First-principles data

At the r²SCAN shifted to the HSE06 gap level, CsEr₂Cu₃Se₅ [Cmcm, no. 63] shows a refractive index along the a axis at 589 nm of 2.96, a refractive index for 589 nm light polarised parallel to the b-axis of 2.98 and an index of refraction along c at a wavelength of 589 nm of 3.14. According to r²SCAN shifted to the HSE06 gap, CsTcO4 [Pnma] has a refractive index along the a axis at 589 nm of 1.91, a refractive index for 589 nm light polarised parallel to the b-axis of 1.92 and an index of refraction along c at a wavelength of 589 nm of 1.92. According to r²SCAN+rVV10 shifted to the HSE06 gap, Cs₂SnBrCl₃ [I4mm, no. 107] has an ordinary index n_o at 589 nm (E ⊥ c) of 2.57 and an index of refraction along c at a wavelength of 589 nm of 1.93. At the r²SCAN shifted to the HSE06 gap level, Ca₂MnN₂ [C2/m, no. 12] shows a refractive index for 589 nm light polarised parallel to the b-axis of 1.93, a refractive index n for 589 nm light polarised at 13° to the c axis of 2.97 and a refractive index at 589 nm for light polarized at 41° to a of 3.54. At the r²SCAN+rVV10 shifted to the HSE06 gap level, Sr₂HgO₂At₂ [C2/m, no. 12] shows a refractive index for 589 nm light polarised parallel to the b-axis of 2.25, a refractive index at 589 nm for light polarized at 54° to a of 2.25 and a refractive index n for 589 nm light polarised at 20° to the c axis of 2.36. At the r²SCAN shifted to the HSE06 gap level, La₂YCuS₅ [Pnma, no. 62] shows a refractive index along the a axis at 589 nm of 2.84, a refractive index for 589 nm light polarised parallel to the b-axis of 2.90 and an index of refraction along c at a wavelength of 589 nm of 2.88. According to r²SCAN+rVV10 shifted to the HSE06 gap, ordered Cs₂Te₀.₅Se₀.₅ [P4/mmm, no. 123] has an ordinary index n_o at 589 nm (E ⊥ c) of 2.01 and an index of refraction along c at a wavelength of 589 nm of 2.02. According to DFT (r2SCAN), RuO₂ [P4₂/mnm, no. 136] ([100], [001] shear strain component = +6.75%) has a n(589 nm) of 0.546 and a n(193 nm) of 2.004. At the r²SCAN+rVV10 shifted to the HSE06 gap level, C3H15Mo3N3S4 [P-1] shows a refractive index n for 589 nm light polarised at 8° to the c axis of 2.39, a refractive index n at 36° from [010] (λ = 589 nm) of 2.43 and a refractive index at 589 nm for light polarized at 40° to a of 2.43. At the r²SCAN shifted to the HSE06 gap level, LaAgOS [Pcca] shows a refractive index along the a axis at 589 nm of 2.59, a refractive index for 589 nm light polarised parallel to the b-axis of 2.62 and an index of refraction along c at a wavelength of 589 nm of 2.58. According to r²SCAN shifted to the HSE06 gap, ScAm₂NbO₇ [Imma, no. 74] has a refractive index along the a axis at 589 nm of 2.37, a refractive index for 589 nm light polarised parallel to the b-axis of 2.24 and an index of refraction along c at a wavelength of 589 nm of 2.31. At the r²SCAN shifted to the HSE06 gap level, Ca₇CoN₆ [Pbcn, no. 60] shows a refractive index along the a axis at 589 nm of 2.92, a refractive index for 589 nm light polarised parallel to the b-axis of 2.76 and an index of refraction along c at a wavelength of 589 nm of 2.85. At the r²SCAN shifted to the HSE06 gap level, Pb₂MgTeO₈ [Cmmm, no. 65] shows a refractive index along the a axis at 589 nm of 2.35, a refractive index for 589 nm light polarised parallel to the b-axis of 2.52 and an index of refraction along c at a wavelength of 589 nm of 2.32. According to r²SCAN+rVV10 shifted to the HSE06 gap, Cs₂AmCl₆ [I4/mmm, no. 139] has an ordinary index n_o at 589 nm (E ⊥ c) of 1.58 and an index of refraction along c at a wavelength of 589 nm of 1.66. At the r²SCAN shifted to the HSE06 gap level, Sr₂AuRhO₆ [C2/m, no. 12] shows a refractive index n for 589 nm light polarised at 31° to the c axis of 2.35, a refractive index for 589 nm light polarised parallel to the b-axis of 2.56 and a refractive index at 589 nm for light polarized at 53° to a of 3.35. At the r²SCAN+rVV10 shifted to the HSE06 gap level, C13H19NO3 [P21] shows a refractive index for 589 nm light polarised parallel to the b-axis of 1.63, a refractive index at 589 nm for light polarized at 19° to a of 1.70 and a refractive index n for 589 nm light polarised at 21° to the c axis of 1.80.